First-principles data

Q: What does PBEsol+D3 give for K6NI3 in Fm-3m?
A: The unit cell volume is 1619 Å³ and the number of formula units Z is 4.

Q: What does DFT-PBEsol give for Na<sub>2</sub>ThP<sub>2</sub> in P-3m1, No. 164?
A: The unit cell volume is 120.1 Å³ and the number of atoms in the cell is 5.

Q: What does DFT-r2SCAN give for Zr<sub>3</sub>Ir<sub>2</sub>Cu in Cmmm, No. 65?
A: The unit cell volume is 211.7 Å³ and the number of formula units Z is 2.

Q: What does DFT-HSE06 give for ScMnPb in P6<sub>3</sub>/mmc, No. 194 (remark: doubtful)?
A: The unit cell volume (6 atoms) is 131.7 Å³.

Q: What does DFT-PBEsol give for wurtzite BP in P63mc?
A: The unit cell volume (4 atoms) is 46.10 Å³.

Q: What does MACE-MPA-0 (machine-learned potential) give for Cr<sub>3</sub>CN<sub>2</sub> in P-3m1, No. 164?
A: The unit cell volume (12 atoms) is 99.70 Å³ and the volume per atom is 8.308 Å³.

Q: What does DFT-PBE give for Ni<sub>4</sub>FeRu<sub>3</sub> in R-3m, No. 166?
A: The unit cell volume (hexagonal axes, Z = 3) is 294.0 Å³.

Q: What does DFT-r2SCAN give for PdSnSb in P2<sub>1</sub>/c, No. 14?
A: The unit cell volume (Z = 4) is 275.6 Å³.